DFT results

crystal & space group & functional & computed bandgap [eV] & measured \\
\hline
antiferroelectric orthorhombic NaNbO3 & Pbcm, orthorhombic & HSE06 & 3.87 & band gap = 3.26 eV \\
Rb2HgCl4 & P4/mmm, tetragonal & HSE06 & 2.95 & - \\